Calculated properties

Formula & Space group & Method & Remark & Magnetic moment [μB/formula unit] \\
\hline
lacunar spinel GaV₄Se₈ & No. 216 & DFT-PBE & - & 5.00 \\
Mg₂SnVO₆ & No. 1 & r2SCAN+U & - & 1.0 \\
Mn6InGa3Al2 & Cm & MS0 & another spin order may be lower & 15.55 \\
yttrium platinum antimonide & No. 216 & DFT-r2SCAN & - & 0.00 \\
Mn₂Co₃ & No. 166 & DFT-r2SCAN & - & 12.33 \\
NbMn₂B₄ & No. 71 & DFT-r2SCAN & - & 4.68 \\
Ga₉As₈N & No. 1 & DFT-r2SCAN & - & 0.00 \\
Sr₅O(PO₄)₃ & No. 176 & DFT-r2SCAN & - & 0.00 \\
NaCr2F6 & P1 & r2SCAN+U & the magnetic order is undecided & 0.00 \\
PuSb & Fm-3m & DFT (LDA) & other calculations of this phase find no net moment & 4.98 \\
TiTaCo6 & P4/mmm & DFT (LDA) & - & 0.00 \\
CoRhSe4 & P2/m & r2SCAN+rVV10 & - & 0.00 \\